formula & space group & functional & result \\
\hline
C15 Ir$_{2}$Lu & - & vdW-DF3-opt2 & volume of the conventional unit cell (Z = 8) 416.6 Å³ \\
SrNi2Ge & Pmmn & PET-OMat-S (machine-learned potential) & volume of the conventional unit cell (Z = 2) 154.7 Å³; volume per atom 19.34 Å³ \\
Ga$_{3}$O$_{6}$Sc & R3, No. 146 & PBE & volume of the conventional unit cell (hexagonal axes, 30 atoms) 317.3 Å³; volume per atom 10.58 Å³ \\
CuPdSn$_{2}$ & Fm$\bar{3}$m, No. 225 & PET-OMAD-S (machine-learned potential) & volume of the conventional unit cell 289.4 Å³; number of atoms in the cell 16 \\
Cs2MgS2O6 & R-3m & PBEsol & volume of the conventional unit cell (hexagonal axes, 33 atoms) 547.7 Å³ \\
GaO$_{4}$V & Cmmm, No. 65 & PBE & volume of the conventional unit cell (12 atoms) 122.8 Å³; volume per atom 10.24 Å³ \\
Ge$_{3}$Pb$_{2}$Si$_{3}$ & Cm, No. 8 & LDA & volume of the conventional unit cell 386.9 Å³; number of formula units Z 2 \\
CaGeMg & F$\bar{4}$3m, No. 216 & PBE & volume of the conventional unit cell 313.4 Å³; number of formula units Z 4; volume per atom 26.12 Å³ \\
CLYC (Cl$_{6}$Cs$_{2}$LiY) & - & LDA & volume of the conventional unit cell (40 atoms) 1039 Å³ \\
FInO$_{3}$Te & Pnma, No. 62 & r²SCAN+rVV10 & volume of the conventional unit cell 384.0 Å³; number of atoms in the cell 24; volume per atom 16.00 Å³ \\
AlInO$_{3}$ & Cm, No. 8 & PBEsol & volume of the conventional unit cell (Z = 4) 222.2 Å³; volume per atom 11.11 Å³ \\
Pb$_{2}$S$_{3}$TeZn$_{2}$ & P3m1, No. 156 & HSE06 & volume of the conventional unit cell 231.0 Å³; number of atoms in the cell 8 \\